Simulation summary

compound  symmetry  method  remark  energy of mixing from Au2GeO3 and Au2SiO3 in the Cc structure [meV/atom]
ordered Au2Si0.5Ge0.5O3  P1  SCAN  doubtful: it includes the strain energy of another functional's geometry  3.460